DFT results

[r2SCAN meta-GGA] cubic Ba2MgMoO6 [Fm-3m, No. 225]: vibrational frequency with the highest IR intensity = 285 cm⁻¹, highest infrared intensity among the vibrational modes = 5612 km/mol, total IR intensity = 10635 km/mol, max. polar LO freq. = 703 cm⁻¹